Computed values

At the PET-MAD-S 1.6 (machine-learned potential) level, BaLaF5 (space group No. 15) shows a volume of the unit cell (Z = 4) of 460.9 Å³.

At the r²SCAN+rVV10 level, C4H6O2N2 (space group No. 14) shows a volume of the unit cell of 220.6 Å³, a number of formula units Z of 2 and a volume per atom of 7.880 Å³.

According to r²SCAN+rVV10, Ta17S2 (space group No. 139) has a volume of the unit cell (Z = 2) of 669.2 Å³.

According to GGA-PBE, Ag (silver) has a volume of the unit cell (4 atoms) of 71.41 Å³ and a volume per atom of 17.85 Å³.

According to AM05, Sr2CdO3 (space group I4/mmm) has a volume of the unit cell (Z = 2) of 188.9 Å³.

According to MACE-MPA-0 (machine-learned potential), Ni2AuSn (space group No. 123) has a volume of the unit cell of 59.38 Å³, a number of atoms in the cell of 4 and a volume per atom of 14.85 Å³.

At the GGA-PBEsol level, ScNbGe (space group No. 139) shows a volume of the unit cell (Z = 4) of 219.9 Å³.

According to GGA-PBEsol, B19 TiPd (space group No. 51) has a volume of the unit cell (4 atoms) of 60.37 Å³.

At the r²SCAN level, In(TeO3)F (space group No. 14) shows a volume of the unit cell of 355.9 Å³ and a number of formula units Z of 4.

According to r²SCAN, Hf2VC3 (space group No. 10) has a volume of the unit cell (Z = 2) of 135.8 Å³.

At the MACE-MPA-0 (machine-learned potential) level, V3Re7 (space group P3m1) shows a volume of the unit cell of 147.9 Å³ and a number of atoms in the cell of 10.

At the r²SCAN level, Lu4IrAu3 (space group No. 229) shows a volume of the unit cell of 331.2 Å³ and a number of formula units Z of 2.

According to r²SCAN, ScZrInB3 (space group No. 164) has a volume of the unit cell (Z = 2) of 160.1 Å³ and a volume per atom of 13.34 Å³.

According to r²SCAN, Na3Mg3Hf7TaN14 (space group No. 146) has a volume of the unit cell (hexagonal axes) of 976.9 Å³, a number of formula units Z of 3 and a volume per atom of 11.63 Å³.

According to r²SCAN, Hf4AuGeC2 (space group No. 187) has a volume of the unit cell (Z = 1) of 128.9 Å³ and a volume per atom of 16.11 Å³.

At the GGA-PBE level, Ti2HfVSi8 (space group C222) shows a volume of the unit cell (Z = 2) of 345.4 Å³.

According to GGA-PBE, Rh2O3 (space group R-3c) has a volume of the unit cell (hexagonal axes) of 326.9 Å³ and a number of formula units Z of 6.

According to GGA-PBEsol, ScGa2CrO6 (space group No. 146) has a volume of the unit cell (hexagonal axes, Z = 3) of 304.6 Å³.

According to PET-MAD-S 1.6 (machine-learned potential), PbSnAs2 (space group No. 160) has a volume of the unit cell (hexagonal axes, Z = 3) of 420.7 Å³.

At the r²SCAN level, HfZrRh2As2 (space group No. 115) shows a volume of the unit cell (6 atoms) of 111.2 Å³.

At the PET-MAD-S 1.6 (machine-learned potential) level, Ti8Sn (space group No. 139) shows a volume of the unit cell (Z = 2) of 319.8 Å³.

According to PET-OMAD-S (machine-learned potential), WS3 (space group P4/nmm) has a volume of the unit cell (Z = 2) of 227.5 Å³ and a volume per atom of 28.44 Å³.

According to rev-vdW-DF2, WZrS3Se (space group No. 156) has a volume of the unit cell (6 atoms) of 124.8 Å³ and a volume per atom of 20.79 Å³.

According to GGA-PBE, PtGe (platinum monogermanide) (space group No. 194) has a volume of the unit cell of 70.56 Å³, a number of formula units Z of 2 and a volume per atom of 17.64 Å³.

At the r²SCAN+rVV10 level, KBS2 (potassium metathioborate) (space group No. 167) shows a volume of the unit cell (hexagonal axes, 72 atoms) of 1729 Å³.

According to r²SCAN, BeMg3Se4 (space group No. 121) has a volume of the unit cell (Z = 2) of 380.0 Å³.

At the GGA-PBEsol level, NaTaN2 (space group No. 166) shows a volume of the unit cell (hexagonal axes, Z = 3) of 141.9 Å³.

At the HSE06+D3 level, CuAuS (space group Cmme) shows a volume of the unit cell (Z = 4) of 208.4 Å³.

According to r²SCANh, BaAl4S7 (space group Fmm2) has a volume of the unit cell (Z = 8) of 2177 Å³ and a volume per atom of 22.68 Å³.

At the r²SCAN+SOC level, La2Ir2GeSi (space group No. 99) shows a volume of the unit cell (6 atoms) of 133.0 Å³.

At the r²SCAN level, Na5Al(PO4)2F2 (space group No. 147) shows a volume of the unit cell (54 atoms) of 621.0 Å³ and a volume per atom of 11.50 Å³.

According to PET-OMat-S (machine-learned potential), NaCu4SeS3 (space group No. 156) has a volume of the unit cell of 159.4 Å³, a number of formula units Z of 1 and a volume per atom of 17.71 Å³.